Compound, Symmetry, Theory, Result
Sc₂CoSn₂ intermetallic, "I4₁/amd, #141", r2SCAN meta-GGA, modulus of the cobalt nuclear quadrupole coupling e²Qq/h 35.8 MHz; highest zero-field quadrupole resonance frequency of the Co nuclei 7.66 MHz; EFG Vzz (Sn) -15.1 ×10²¹ V/m²; quadrupole asymmetry parameter for tin 0.33
copper indium selenide CuInSe₂, "P3m1, #156", r2SCAN+rVV10, modulus of the indium nuclear quadrupole coupling e²Qq/h 204 MHz; highest zero-field quadrupole resonance frequency of the In nuclei 34.0 MHz
Ba2CuZrSe5, Cmc21, r2SCAN+rVV10, modulus of the zirconium nuclear quadrupole coupling e²Qq/h 25.4 MHz; highest zero-field quadrupole resonance frequency of the Zr nuclei 7.46 MHz
C15H11BF2N2, C2/c, r2SCAN+rVV10, modulus of the nitrogen nuclear quadrupole coupling e²Qq/h 1.85 MHz; highest zero-field quadrupole resonance frequency of the N nuclei 1.53 MHz; EFG Vzz (F) 14.8 ×10²¹ V/m²; quadrupole asymmetry parameter for fluorine 0.05
titanium niobium copper germanide TiNbCu₂Ge₄, "P4mm, #99", r2SCAN meta-GGA, modulus of the niobium nuclear quadrupole coupling e²Qq/h 18.3 MHz; highest zero-field quadrupole resonance frequency of the Nb nuclei 3.06 MHz; EFG Vzz (Cu) 1.75 ×10²¹ V/m²; quadrupole asymmetry parameter for copper 0.01; modulus of the copper nuclear quadrupole coupling e²Qq/h 9.30 MHz; highest zero-field quadrupole resonance frequency of the Cu nuclei 4.65 MHz
Ta3Al3B, Fd-3m, r2SCAN meta-GGA, modulus of the boron nuclear quadrupole coupling e²Qq/h 0.398 MHz; highest zero-field quadrupole resonance frequency of the B nuclei 0.199 MHz
barium nickel antimonide BaNi₂Sb₂, "I4/mmm, #139", r2SCAN meta-GGA, modulus of the nickel nuclear quadrupole coupling e²Qq/h 1.66 MHz; highest zero-field quadrupole resonance frequency of the Ni nuclei 0.828 MHz; EFG Vzz (Sb) 19.6 ×10²¹ V/m²; quadrupole asymmetry parameter for antimony 0.00; modulus of the antimony nuclear quadrupole coupling e²Qq/h 258 MHz; highest zero-field quadrupole resonance frequency of the Sb nuclei 77.4 MHz
Cs2NiPd3F12, C2/m, r2SCAN+U, modulus of the nickel nuclear quadrupole coupling e²Qq/h 19.6 MHz; highest zero-field quadrupole resonance frequency of the Ni nuclei 9.85 MHz